First-principles data

Crystal, Symmetry, Functional, Remark, Result
NbRuCo4, F-43m, rSCAN, -, magnetic moment 7.24 μB per formula unit
BaAg2VS4, I222, BEEF-vdW, -, total magnetic moment 1.00 μB per formula unit
B2 CoTi, Pm3̄m, r²SCAN+rVV10, -, total magnetic moment 0.89 μB per formula unit
Ba₅Fe₂Cr₃O₁₄, Cm, PBE+U, another spin order may be lower, magnetic moment per formula unit 6.0 μB